First-principles data

compound; space group; case; theory; minimum optical phonon frequency ω_min at the Γ point (imaginary modes negative) [cm⁻¹]; linear CTE α_avg (300 K) [×10⁻⁶ K⁻¹]; overall Grueneisen parameter (T = 300 K); heat capacity Cp at 300 K [J/(mol K)]; absolute entropy at 298.15 K [J/(mol K)]
tantalum arsenide (TaAs); I41md; at 12 GPa; GGA-PBEsol; 134.4; 4.625; 1.414; 45.96; 56.46